Calculated properties

Q: What does LDA give for Pb2Zn3STe4 (No. 160)?
A: The conventional cell volume (hexagonal axes) is 917.0 Å³, the number of formula units Z is 3 and the volume per atom is 30.57 Å³.

Q: What does r2SCAN+U give for NiTiSiO5 (Pnnm)?
A: The cell volume V is 386.6 Å³ and the number of formula units Z is 4.

Task: estimate the SevenNet-0 (machine-learned potential) result for AgIn (No. 123) (remark: doubtful: it relaxed to a cell whose proportions differ from the given one's by over 8%).
Answer: volume of the unit cell 42.07 Å³ and number of atoms in the cell 2

Q: What does rigid-ion Morse (force field) give for SnSiO4 (No. 65)?
A: The cell volume is 121.0 Å³, the number of formula units Z is 2 and the volume per atom is 10.08 Å³.

Task: estimate the PBE result for LuRuGe (No. 62).
Answer: unit-cell volume 217.9 Å³, number of atoms in the cell 12 and volume per atom 18.16 Å³

Task: estimate the PET-MAD-S 1.6 (machine-learned potential) result for In2AlGaS4 (I-42m).
Answer: cell volume 369.3 Å³, number of formula units Z 2 and volume per atom 23.08 Å³

Task: estimate the r²SCAN result for BaCaMg2 (P4/mmm).
Answer: volume of the conventional unit cell 145.5 Å³ and number of formula units Z 1

Q: What does r2SCAN+rVV10 give for ordered CdTe0.875S0.125 (No. 111)?
A: The conventional cell volume (16 atoms) is 535.4 Å³.

Q: What does AM05 give for Fe3GaN (No. 221) (remark: doubtful: a missing or small moment may come from starting with too little spin, or none)?
A: The cell volume (5 atoms) is 49.96 Å³.

Q: What does r²SCAN give for Ti4SiN2 (No. 63)?
A: The unit cell volume is 338.2 Å³, the number of atoms in the cell is 28 and the volume per atom is 12.08 Å³.

Task: estimate the r2SCAN+rVV10 result for CsAgBr2 (Cmcm).
Answer: cell volume 528.6 Å³ and number of formula units Z 4

Q: What does PBEsol give for Ru2CoNiAl4 (P4mm)?
A: The conventional cell volume (Z = 1) is 99.24 Å³.